tetragonal MnCu3 (space group I4/mmm, #139) by r2SCAN -> states at the Fermi level 0.31 per eV per atom
monoclinic Eu3Al2P4 (space group C2/c, #15) by r2SCAN -> states at the Fermi level 0.069 per eV per atom